DFT results

Y4SeS3 (space group P63/mmc) was studied in r²SCAN, where its density of states at the Fermi level equals 0.36 per eV per atom.